DFT results

At the r2SCAN level, RuAsSe (space group P21/c) (on the lattice of FeAsSe) shows an electron effective mass of 1.54 m₀.